Computed values

Within r2SCAN with independent particles and HSE06's gap, at 589 nm, Si₁₃F₄₂ [Pm, #6] is found to have a birefringence at 589 nm (if below the direct band gap) of 0.204 and a n at 589 nm (for ħω < direct Eg) of 1.37.
SnTi₃O₈ [P2, #3] was studied in r2SCAN with independent particles and HSE06's gap, at 589 nm, where its birefringence at 589 nm (if below the direct band gap) equals 0.145 and its n at 589 nm (for ħω < direct Eg) equals 2.36.
Within r2SCAN with independent particles and HSE06's gap, at 589 nm, orthorhombic Mo₃In₂O₁₂ is found to have a birefringence at 589 nm (if below the direct band gap) of 0.009 and a n at 589 nm (for ħω < direct Eg) of 1.85.